Simulation summary

AgHgSI (space group P212121)
functional: DEVSIM, from AMSET on HSE06's bands
on-state current of the n-type transistor: 448 μA/μm